DFT (r2SCAN) run on monoclinic Ca8NiN2 [C2/m, No. 12] finished: stiffness matrix element C46 = 4.1 GPa
r²SCAN+rVV10 with HSE06 band edges run on orthorhombic MgZnSe2 [Pmn2_1, No. 31], substitutional Li impurity at the Zn site (Li_Zn), in the growth that favours it most (remark: further charges may be stable) finished: defect formation energy of the 0 charge state for EF at the valence band edge = 0.99 eV, defect formation energy of the -1 charge state for EF at the valence band edge = 1.53 eV
DFT (r2SCAN) run on orthorhombic carnegieite NaAlSiO4 finished: shear modulus G = 38.4 GPa, Young's modulus of elasticity = 95.1 GPa, Poisson ratio = 0.24, theoretical density = 2.55 g/cc, bulk modulus = 60.2 GPa, universal anisotropy = 0.30; vs measured: NaAlSiO4 (calcium ferrite type, Pnma): bulk modulus 185 GPa (polycrystal, third-order Birch-Murnaghan fit, K' refined, diamond anvil cell XRD); NaAlSiO4 (nepheline, P63): shear modulus 28.2 GPa (natural mineral, Southeast Tuva), Young's modulus 70.1 GPa (natural mineral, Southeast Tuva), Poisson's ratio 0.24 (natural mineral, Southeast Tuva), density 2.6 g/cm³
DFT (r2SCAN) run on tetragonal Zr5Te4 [I4/m, No. 87], Mo as a dilute alloying solute (remark: it replaces Zr; with a chemical potential of -0.33 eV for the replaced atom) finished: heat of solution ΔH_sol from the pure element = 0.72 eV
DFT (r2SCAN) run on orthorhombic BaCaSn [Pnma, No. 62], at 300 K finished: third- to second-order force ratio F3/F2 in percent at classical thermal displacements = 19, percentage contribution of four-phonon processes to the scattering of heat-carrying phonons = 11, Wigner coherence term as a percentage of total κL = 5
r²SCAN+rVV10 run on chalcopyrite LiGaTe2 [I-42d] finished: average electron effective mass = 0.61 mₑ
DFT (r2SCAN) run on Y3Ge2 [P4/mbm] finished: E_f = -0.89 eV/atom
DFT-PBEsol run on tetragonal CuGa3Sb2Te2 [P-4m2, No. 115] (remark: without LO-TO splitting) finished: highest-frequency Γ mode without LO–TO splitting = 225 cm⁻¹
DFT-PBEsol run on rhombohedral CsScS2(11-20) slab [R3m, No. 160], 9.6 Å film finished: computed bandgap = 1.69 eV
r²SCAN+U shifted to the HSE06 gap run on CsU2O6 [Imma] finished: index of refraction along a at a wavelength of 589 nm = 2.03, refractive index for 589 nm light polarised parallel to the b-axis = 2.02, refractive index along the c axis at 589 nm = 2.02
DFT (r2SCAN) run on hexagonal CaRu2Al9 [P6/mmm, No. 191] finished: E_f = -0.43 eV/atom
optB88-vdW run on Sc5Pt4Sn [P4/mmm], Zr substituting for Sc (site 3 of 3), 1 in 20 (remark: doubtful: it includes the strain energy of another functional's geometry) finished: substitution energy = 0.58 eV
r²SCAN+U run on MgMo2O2(PO4)2 [P-1], at 300 K finished: κL,a = 4.9 W/m·K, LTC along the b-axis = 8.5 W/m·K, lattice thermal conductivity along [001] = 5.3 W/m·K
DFT (r2SCAN) run on orthorhombic Cd6BeCoCr16S32 [Pmm2, No. 25] finished: V/N = 18.8 Å³ per atom
r²SCAN+rVV10 run on Zn(NO2)F3 [P63/m] finished: theoretical density = 3.23 g/cc, signed distance to the hull of all other phases (positive above) = 85 meV atom⁻¹, cohesive energy per atom = 3.46 eV/atom
hybrid DFT (HSE06) run on orthorhombic Mn2GaSi [Immm, No. 71] finished: magnetic moment per atom = 2.00 μB per atom
DFT (r2SCAN) run on Mg5Ga [Cmmm] finished: interband imaginary permittivity ε″ at 3 eV = 4.8, interband imaginary permittivity ε″ at 5 eV = 0.86
sX-LDA run on cubic IrRhAl2(110) slab [Fm-3m, No. 225], 4.2 Å film finished: WF = 5.02 eV
DFT (r2SCAN) run on rhombohedral Ba2NF [R-3m, No. 166] finished: n-type DOS effective mass = 1.3 mₑ, conduction-band effective DOS at room temperature = 3.7e+19 per cm³, energy separation to the next conduction band = 2.58 eV, mh* = 4.5 mₑ, hole DOS effective mass = 13 mₑ, VB effective density of states at room temperature = 1.1e+21 per cm³
r²SCAN with HSE06 band edges run on 15R-SiC [R3m, No. 160], substitutional P impurity at the Si site (P_Si), site 3a at 0 0 0.27 finished: donor level (1+/0) above Ev = 2.81 eV, donor level (1+/0) below Ec = 0.05 eV; vs measured: SiC (4H, P63mc): defect level below the conduction band 93 meV, or 0.093 eV (for P, donor); SiC (6H, P63mc): defect level below the conduction band 0.135 eV (for P, donor)
r²SCAN+U run on Ca3Co2O6 [C2/c] finished: energy above the convex hull = 30 meV atom⁻¹, theoretical density = 4.52 g/cc
r²SCAN+rVV10 run on monoclinic C12H16K2N12O16Zn [C2/m, No. 12] finished: first-order pressure coefficient of the electronic gap = -45.0 meV/GPa, computed slope of Eg versus the natural logarithm of volume = 1.23 eV, computed V(∂Eg^dir/∂V) = 0.81 eV, bulk modulus = 27.3 GPa
DFT (r2SCAN) run on cubic Ru2FeGa [Fm-3m, No. 225] finished: shear modulus G = 119 GPa, Young's modulus of elasticity = 306 GPa, Poisson ratio = 0.28, theoretical density = 10.3 g/cc, bulk modulus = 236 GPa, universal anisotropy = 0.44
DFT (r2SCAN) run on rhombohedral AuScS2 [R-3m, No. 166] finished: average electron effective mass = 0.63 mₑ
PET-OMat-S (machine-learned potential) run on orthorhombic GaAlB2N4 [Amm2, No. 38], -2.25% biaxial strain in the (001) plane, other dimensions held (remark: without LO-TO splitting) finished: highest-frequency Γ mode without LO–TO splitting = 961 cm⁻¹
DFT (r2SCAN) run on tetragonal Y2Nb2GeSi [P4mm, No. 99] (remark: metallic, and in good metals electrons carry most of the heat) finished: ratio of bulk modulus to shear modulus = 1.92, longitudinal sound velocity = 5.44 km s⁻¹, transverse elastic wave velocity vt = 3.02 km s⁻¹, vm = 3.36 km s⁻¹, Debye temperature TD = 362 K, κL,min = 0.84 W/m·K
r²SCAN+rVV10 run on SrYAgTe2S [Cmcm] finished: n-type DOS effective mass = 0.56 mₑ, conduction-band effective DOS at room temperature = 1.1e+19 per cm³, energy separation to the next conduction band = 0.33 eV, mh* = 0.58 mₑ, hole DOS effective mass = 0.82 mₑ, VB effective density of states at room temperature = 1.8e+19 per cm³
r²SCAN+SOC run on monoclinic SnPO3F [P2_1/c, No. 14], free carriers (electrons) finished: Seebeck coefficient (1e+18 cm⁻³ doping, 900 K) = -588 uV/K, Seebeck coefficient (1e+19 cm⁻³ doping, 900 K) = -391 uV/K, Seebeck coefficient (1e+20 cm⁻³ doping, 900 K) = -202 uV/K, Seebeck coefficient (1e+21 cm⁻³ doping, 900 K) = -62 uV/K
HSE12s run on TaNiSi [R-3m], (11-20) surface, 7.7 Å film finished: WF = 4.36 eV
a learned potential, at 300 K with vibrations, on a structure that the potential relaxed and DFT didn't run on trigonal In5Al7O18 [P-31m, No. 162] finished: MLIP atomic volume at room temperature with phonon contributions = 10.46 Å³ per atom
DFT (r2SCAN) run on triclinic SrRhF6 [P-1, No. 2] finished: local magnetic moment on Rh = 0.58 μB
r²SCAN with HSE06 band edges run on triclinic Hf7ZrO16 [P-1, No. 2], missing Zr atom (v_Zr) (remark: further charges may be stable) finished: emission linewidth at room temperature for electron capture by the -3 charge state = 0.77 eV